Task: estimate the r²SCAN with HSE06 band edges result for Ni2B on 6H-SiC(0001) (remark: this method failed its lab check).
Answer: Schottky barrier height for electrons 1.24 eV and Schottky barrier height for holes 1.67 eV

Task: estimate the r²SCAN+rVV10 result for CH4FrN3 (Pnma).
Answer: electron effective mass along [010] 0.45 m₀, electron effective mass me* along the c direction 0.78 m₀ and electron effective mass along [100] 1.3 m₀

Task: estimate the PBEsol result for tetragonal La4Pb3GeO4 (I4mm) (fixed La4SnPb3O4 cell) (remark: doubtful).
Answer: N(E) within ~0.4 eV of EF 0.331 states/eV per atom

Task: estimate the r2SCAN result for Sc2MoFe3 (P63/mmc).
Answer: net magnetic moment μ 0.00 μB per atom